At the r2SCAN level, NiSc₃Zr (space group C2/m, No. 12) shows a unit-cell volume (20 atoms) of 413.6 Å³ and a volume per atom of 20.68 Å³. At the r2SCAN level, Cu₄HoMg (space group F4̄3m, No. 216) shows a unit cell volume (24 atoms) of 363.4 Å³.